DFT results

Q: What does DD-RSH-CAM with spin-orbit coupling give for monoclinic Hf$_3$SnO$_8$ [#3]?
A: The calculated E$_g$ is 6.8 eV.

Q: What does HSE give for trigonal CsTlPb$_2$Sb$_2$ [#164]?
A: The calculated E$_g$ is 0.0 eV.

Q: What does HSE give for hexagonal TaAg$_3$ [#187]?
A: The calculated E$_g$ is 0.0 eV.

Task: estimate the HSE result for Ba2Ge [Pnma].
Answer: calculated E$_g$ 0.3 eV